Q: What does SCAN give for FeNiB (Fmmm)?
A: The total spin moment is 2.51 μB/formula unit.

Task: estimate the r2SCAN result for Na2Pt3P (P4332).
Answer: magnetic moment 0.00 μB/formula unit

Task: estimate the r²SCAN+rVV10 result for MgVO3 (Cmcm) (remark: other calculations of this phase find no net moment).
Answer: total magnetic moment 1.0 μB/formula unit

Task: estimate the HSE06 result for CuZn2AlTe4 (I-42m).
Answer: total magnetic moment per formula unit 0.00 μB